DFT results

Task: estimate the rev-vdW-DF2 result for MnBi2Te4 (#166).
Answer: conventional cell volume (hexagonal axes, 21 atoms) 663.2 Å³

Q: What does PBEsol give for V6TeSe (#143)?
A: The conventional cell volume is 323.8 Å³, the number of formula units Z is 3 and the volume per atom is 13.49 Å³.